DFT results

In2AsP [Cm] was studied in HSE06, where its mixing energy relative to InP and InAs in the P63mc structure equals 6.190 meV per atom.